Simulation summary

| compound | space group | theory | remark | result |
|---|---|---|---|---|
| C₁₈H₁₀S₄ | P-1, triclinic | HSE06+D3 | - | cell volume 403.0 Å³; number of formula units Z 1; volume per atom 12.59 Å³ |
| ScRhGa | P-6m2, hexagonal | PBEsol | - | cell volume 48.93 Å³; number of formula units Z 1 |
| barium cuprate | Cmcm, orthorhombic | r²SCANh | - | cell volume 261.9 Å³; number of atoms in the cell 16 |
| BaPbAs | P2₁/m, monoclinic | PET-MAD-S 1.6 (machine-learned potential) | - | cell volume (Z = 2) 206.8 Å³ |
| C₄Cl₆Ge₂O₄Ru | P2₁/c, monoclinic | PET-OMat-S+D3(BJ) (machine-learned potential) | - | cell volume (Z = 2) 751.6 Å³ |
| Cs3CaSn2Br9 | Pnma | r²SCAN+rVV10 | - | cell volume (Z = 4) 2143 Å³; volume per atom 35.71 Å³ |
| CoRh₃Sn₈ | P422, tetragonal | BEEF-vdW | - | cell volume (Z = 1) 242.6 Å³; volume per atom 20.22 Å³ |
| lanthanum indate | R-3c, rhombohedral | LDA | - | cell volume (hexagonal axes) 404.1 Å³; number of atoms in the cell 30 |
| AuPb4 | Ccce | PET-MAD-S 1.6 (machine-learned potential) | - | cell volume (Z = 4) 591.5 Å³ |
| NbAgCo₄ | F-43m, cubic | HSE06 | doubtful | cell volume (24 atoms) 331.1 Å³ |
| ScHfAuZn | P4mm | optB88-vdW | - | cell volume (4 atoms) 75.35 Å³ |
| ScAl₄Sb₂P₃ | P1, triclinic | r2SCAN | - | cell volume 247.0 Å³; number of formula units Z 1 |
| SnGe₅C₂ | P3m1, trigonal | r²SCAN+rVV10 | - | cell volume (8 atoms) 157.7 Å³ |
| Cs₂TlCl₅ | I4mm, tetragonal | r2SCAN | - | cell volume 595.2 Å³; number of atoms in the cell 16 |
| Li₂BiSbO₄ | P2/m, monoclinic | r2SCAN | - | cell volume 104.3 Å³; number of formula units Z 1; volume per atom 13.03 Å³ |
| manganese telluride | Fm-3m, cubic | PBEsol | not the ground state | cell volume 175.9 Å³; number of formula units Z 4 |
| Ge₂Bi₂Te₅ | P1, triclinic | r2SCAN | - | cell volume (9 atoms) 302.3 Å³ |
| TaTi₂ | P6₃/mmc, hexagonal | HSE06 | - | cell volume (12 atoms) 208.1 Å³ |
| AuCoS₂ | P6₃/mmc, hexagonal | PBEsol | - | cell volume (Z = 2) 130.1 Å³ |
| Ag₃In | P-3m1, trigonal | PBEsol | - | cell volume (Z = 1) 72.57 Å³ |
| HfAg₂ | P4/nmm, tetragonal | HSE06 | - | cell volume 116.0 Å³; number of atoms in the cell 6 |
| KCoO₂ | P4/nmm, tetragonal | B3LYP | not the ground state | cell volume 119.2 Å³; number of atoms in the cell 8; volume per atom 14.90 Å³ |
| Ti₂NbCu₆ | P6/mmm, hexagonal | r2SCAN | - | cell volume (9 atoms) 118.7 Å³ |
| PbTiO2Se | P4/mmm | PET-MAD-S 1.6 (machine-learned potential) | - | cell volume 81.79 Å³; number of atoms in the cell 5 |